First-principles data

r2SCAN+rVV10 run on RbKPoSe₄ [Cm] finished: unit-cell volume = 439.6 Å³, number of atoms in the cell = 14
MACE-MPA-0 (machine-learned potential) run on Ag9InSnSb [P4mm] finished: unit cell volume = 234.7 Å³, number of atoms in the cell = 12, volume per atom = 19.56 Å³
r2SCAN run on Rb3Gd(BO3)2 [P-3m1] finished: volume of the conventional unit cell (12 atoms) = 196.6 Å³
OFR2 run on Cs₂CaCl₂I₂ [I4/mmm] finished: volume of the unit cell = 546.8 Å³, number of formula units Z = 2, volume per atom = 39.06 Å³
r2SCAN+rVV10 run on In4AlAs5 [R3m] finished: cell volume (hexagonal axes) = 810.6 Å³, number of formula units Z = 3
r2SCAN+rVV10 run on CaZrSb2 [R-3m] finished: conventional cell volume (hexagonal axes) = 334.9 Å³, number of formula units Z = 3
r2SCAN run on Mo2AlNi [Cmmm] finished: volume of the unit cell (8 atoms) = 112.3 Å³
r2SCAN run on Cd₃Al₃Sb₃SO₂ [Cm] finished: unit-cell volume = 574.8 Å³, number of formula units Z = 2
r2SCAN run on rubidium ruthenate(VI) [Pnma] finished: volume of the unit cell (Z = 4) = 556.1 Å³
vdW-DF-cx run on BaAgAuF₁₂ [Pmm2] finished: volume of the conventional unit cell = 239.7 Å³, number of atoms in the cell = 15
MACE-MPA-0 (machine-learned potential) run on CaYZn₄ [Immm] finished: unit cell volume (Z = 2) = 252.9 Å³
PET-MAD-S 1.6 (machine-learned potential) run on MgSnCl₆ [R3̄] finished: unit-cell volume (hexagonal axes) = 565.4 Å³, number of atoms in the cell = 24